{"formula": "InWO4", "sg": "Cmmm", "case": "(331) surface, ending in O over InWO2", "xc": "r2SCAN+U", "direction-averaged surface stress (tensile positive) [N/m]": 0.3}
{"formula": "monoclinic IrTeBr", "sg": "C2/m, monoclinic", "xc": "TPSS", "remark": "doubtful: it includes the strain energy of another functional's geometry", "ΔHf [eV atom⁻¹]": -0.20}
{"formula": "MgIn2S4", "sg": "Imma", "xc": "optB88-vdW", "remark": "in the model cell's axes, which needn't be the real crystal's", "C11 [GPa]": 117, "C12 [GPa]": 33.7, "C13 [GPa]": 58.9, "C33 [GPa]": 86.3, "C44 [GPa]": 37.8, "C66 [GPa]": 13.7}
{"formula": "GeO2N", "sg": "Pm", "xc": "r2SCAN and r2SCAN+rVV10", "remark": "signs depend on the cell's orientation", "ionic contribution to the Pockels coefficient r11 [pm/V]": 0.30, "ionic contribution to the Pockels coefficient r31 [pm/V]": -0.84, "ionic contribution to the Pockels coefficient r33 [pm/V]": 0.64, "ionic contribution to the Pockels coefficient r62 [pm/V]": -0.37, "ionic contribution to the Pockels coefficient r13 [pm/V]": -0.36, "ionic contribution to the Pockels coefficient r21 [pm/V]": -0.02}